First-principles data

ZrRuI6 (P31m) / r2SCAN+rVV10 shifted to the HSE06 gap / n⊥c (λ = 589 nm) 2.54 / refractive index along the c axis at 589 nm 2.91
PdTaV (P4/nmm, tetragonal) / DFT (r2SCAN) / DOS at EF with SOC 0.86 per eV per atom
Fe5Sn (P-3m1, trigonal) / r2SCAN+SOC / magnetic anisotropy energy density 1.21 MJ/m³ / E_MCA 0.12 meV per magnetic atom / μ₀H_K 1.6 T / magnetic hardness parameter √(K/(μ₀M_s²)) 0.64 / theoretical maximum energy product 749 kJ/m³ / μ₀M_spin 1.94 T
Ir2NiO6 (P4_2/mnm, tetragonal) / r2SCAN+U / EFG tensor eigenvalue Vzz for Ni 0.58 ×10²¹ V/m² / unsigned quadrupole coupling constant (QCC) of Ni 2.29 MHz / highest Ni NQR frequency 1.16 MHz
Po4UY (Imm2, orthorhombic) / r2SCAN+rVV10 / computed energy gap including spin-orbit interaction 0.00 eV
HfIr2SrZr (I-4m2, tetragonal) / DFT (r2SCAN) / ωp 3.30 eV / √⟨v_F²⟩ 3.69 ×10⁵ m/s / electrical resistivity times electron MFP 19.0 ×10⁻¹⁶ Ω m² / ħω_p,min 3.05 eV / plasma frequency along the direction where it is highest 3.75 eV / ρ × λ (best axis) 14.5 ×10⁻¹⁶ Ω m²
Cl5HgMo (P-1, triclinic) / r2SCAN+U+rVV10 / magnitude of the Mo spin magnetic moment with spin-orbit coupling 2.09 μB
CSi3Sn2 (Imm2, orthorhombic), -1.5% biaxial strain in the (100) plane / DFT (r2SCAN) / volume 20.3 Å³ per atom
chromium dioxide (C2/m, monoclinic) / r2SCAN+U / net magnetization 0.67 μB per atom [experiment: CrO2 (P42/mnm): saturation moment per atom = 0.67 μB (approximate)]
Ge3Rh5 (R-3m, rhombohedral) / DFT (r2SCAN) / bulk modulus B 196 GPa
Br4Tl2V (Pbam, orthorhombic) / r2SCAN+U+rVV10 / net magnetization 0.43 μB per atom
SSeSn6Te4 (Cm, monoclinic) / r2SCAN+rVV10 (remark: doubtful: it includes the strain energy of another functional's geometry) / formation energy -0.33 eV per atom
Na7O6P (Ibam, orthorhombic) / hybrid DFT (HSE06) / computed smallest valence-to-conduction band separation at the same k-point 3.08 eV / computed energy gap including spin-orbit interaction 2.97 eV
cesium tetrafluoromanganate(II) (I4/mmm, tetragonal) / MACE-MPA-0 (machine-learned potential) / volume 21.1 Å³ per atom
CeAc2CoO6 (P21/c) / r2SCAN+U shifted to the HSE06 gap / refractive index n for 589 nm light polarised at 14° to the c axis 2.14 / nb(589 nm) 2.16 / index of refraction at 21° to the a-axis for a wavelength of 589 nm 2.17
Mg2GeO4 (Imma), at 300 K / DFT (r2SCAN) / κL along a in a single 100 nm grain 9.1 W/mK / κL along b in a single 100 nm grain 12 W/mK / κL ∥ c (within one 100 nm grain) 9.7 W/mK
Al2SbAs (I-42d), interstitial As / r2SCAN+rVV10 with HSE06 band edges / transition level ε(2+/+) measured from the VBM 0.12 eV / transition level ε(2+/+) measured down from the CBM 1.71 eV / transition level ε(0/-) measured from the VBM 0.83 eV / transition level ε(0/-) measured down from the CBM 1.00 eV
nickel tantalate (Pbcn, orthorhombic) / r2SCAN, with HSE06's ε∞ / highest zone-centre vibrational frequency including the LO shift 873 cm^-1 / largest principal refractive index 2.23
hexagonal GaMnPt, (10-13) slab / DFT (r2SCAN) / surface energy 1.33 J/m^2
La4N (Pm-3m, cubic) / r2SCAN+rVV10 / computed VBM–CBM gap 0.00 eV
Ag15Pt (P-6m2, hexagonal) / DFT (r2SCAN) / unscreened Drude plasma energy 7.03 eV / minimum Drude plasma frequency over polarization directions 6.61 eV / plasmonic figure of merit −ε′/ε″ at 633 nm 2.3 / total solar absorptance of an opaque surface 16 % / light transmittance τv of a 10 nm layer 46 % / spectral extent of optical hyperbolicity 0.00 eV
Li4BeO3 (Cc) / DFT (r2SCAN) / average electron effective mass 0.66 m₀
ordered Sc0.2Al0.8N (I-4m2, tetragonal) / DFT (PBEsol) / unit-cell parameter a 3.156 Å / lattice parameter c 22.44 Å
W2SSe3 (P3m1) / DD-PBE0 / computed VBM–CBM gap 1.33 eV
RhSb5Zr10 (I422, tetragonal) / DFT (r2SCAN) / real part ε1 of the complex permittivity for 633 nm light -2.5 / imaginary relative permittivity (2nk) at 633 nm 14
Ca6InMg (I4/mmm, tetragonal) / DFT (r2SCAN) / nearest-neighbour Ca–In distance 3.36 Å / nearest-neighbour Ca–Mg distance 3.36 Å / Ca–Ca nearest-neighbor distance 3.87 Å
tantalum digermanide (P6_222, hexagonal) / PBEsol+SOC / EPC constant λ 0.51 / Σλ_ν/λ for the three lowest phonon branches (ν = 1–3) 25 % / critical temperature for superconductivity 1.4 K / superconducting critical temperature Tc (anisotropic calculation) 1.5 K / McMillan Tc 1.6 K / Allen–Dynes Tc 1.6 K [experiment: superconducting temperature = 1.93 K (C40, bulk specimen)]
Cs2KYF6 (Fm-3m), holes / r2SCAN+SOC (remark: The holes are so heavy that they may hop rather than move in bands, which the calculation assumes) / thermoelectric power at 300 K and a carrier density of 1e+18 cm⁻³ 866 uV/K / thermoelectric power at 300 K and a carrier density of 1e+19 cm⁻³ 667 uV/K / thermoelectric power at 300 K and a carrier density of 1e+20 cm⁻³ 469 uV/K / thermoelectric power at 300 K and a carrier density of 1e+21 cm⁻³ 271 uV/K
I2K2NaORb (I4mm, tetragonal) / r2SCAN+D3(BJ) / formation energy -1.60 eV per atom
Tl2AgIrCl6 (Fm-3m) / r2SCAN+rVV10 / highest Cl NQR frequency 20.5 MHz
KAu2Sb2 (P4/nmm) / r2SCAN+rVV10 / formation energy -0.29 eV per atom
ordered Zr0.5Ti0.5Co (Fm-3m, cubic) / MS2 / net magnetization 0.49 μB per atom